crystal & space group & theory & result \\
\hline
low quartz (silicon dioxide) & - & PBEsol & unit-cell volume 116.1 Å³; number of atoms in the cell 9 \\
ZnO & P4/mmm & rVV10 & unit-cell volume 28.76 Å³; number of formula units Z 1 \\
RbYMo$_2$O$_8$ & No. 164 & r2SCAN & unit-cell volume 238.2 Å³; number of formula units Z 1 \\
zinc aluminate spinel & - & r²SCAN0 & unit-cell volume 518.0 Å³; number of formula units Z 8 \\
Na2Ti2As2O & I4/mmm & PBE & unit-cell volume (14 atoms) 255.5 Å³ \\
CoCu$_2$In & No. 99 & PBEsol & unit-cell volume 52.72 Å³; number of atoms in the cell 4; volume per atom 13.18 Å³ \\
KCrGe$_3$O$_8$ & No. 2 & PBE+U & unit-cell volume (Z = 2) 373.9 Å³; volume per atom 14.38 Å³ \\
RbAuO2 & Cmcm & r2SCAN & unit-cell volume (Z = 4) 346.2 Å³ \\